Simulation summary

GGA-PBEsol gives Ba2CaSnSeS3 (space group Pm) a mean electronic dielectric constant ε_∞ of 6.923 and a static refractive index n(0) averaged over directions of 2.631.

GGA-PBEsol gives ordered Zr₀.₅Ti₀.₅Si (space group Pmm2, #25) (at 6 GPa) a calculated energy band gap of 0.0 eV.

r²SCAN shifted to the HSE06 gap + spin-orbit coupling gives CsCaBi (space group P4/nmm, #129) a calculated absorption onset energy minus bandgap of 0.21 eV, a direct-transition absorption onset at α = 10 × 10⁴ cm⁻¹ of 2.01 eV, an α_direct at λ = 589 nm of 13 per μm and an ideal solar cell efficiency for a 0.5 μm thick absorber with direct absorption only of 26.6 %.

HSE gives SrMgO2 (space group Pnma) a magnetic moment of 0.0 μB/atom.